DFT results

[r2SCAN] Al3LaO6 in C2/c: energy above hull (E_hull) = 103 meV/atom, cohesion energy = 6.53 eV atom⁻¹, D_calc = 4.02 g/cm^3
[r2SCAN+rVV10] NaPb2LaS4 in I4/mmm: energy above hull (E_hull) = 0.0 meV/atom, cohesion energy = 4.39 eV atom⁻¹, D_calc = 5.73 g/cm^3, energy of formation including the spin-orbit interaction = -1.342 eV atom⁻¹
[r2SCAN+rVV10] Al4InAgTe8 in C2: energy above hull (E_hull) = 0.0 meV/atom, cohesion energy = 3.39 eV atom⁻¹, D_calc = 5.02 g/cm^3, energy of formation including the spin-orbit interaction = -0.469 eV atom⁻¹
[r2SCAN+rVV10] MgPb3Cl8 in R-3m: energy above hull (E_hull) = 92 meV/atom, cohesion energy = 3.36 eV atom⁻¹, D_calc = 4.48 g/cm^3, energy of formation including the spin-orbit interaction = -1.485 eV atom⁻¹
[r2SCAN] RbK3O5N2 in Immm: energy above hull (E_hull) = 60 meV/atom, cohesion energy = 3.47 eV atom⁻¹, D_calc = 2.34 g/cm^3
[r2SCAN+rVV10] SnInCsCl6 in P312: energy above hull (E_hull) = 67 meV/atom, cohesion energy = 3.20 eV atom⁻¹, D_calc = 3.01 g/cm^3, energy of formation including the spin-orbit interaction = -1.558 eV atom⁻¹
[r2SCAN+rVV10] Tl2CuPaSe4 in P2/m: energy above hull (E_hull) = 72 meV/atom, cohesion energy = 4.14 eV atom⁻¹, D_calc = 8.10 g/cm^3, energy of formation including the spin-orbit interaction = -0.798 eV atom⁻¹
[r2SCAN] La3Ti2O4N3 in Immm: energy above hull (E_hull) = 33 meV/atom, cohesion energy = 6.68 eV atom⁻¹, D_calc = 6.43 g/cm^3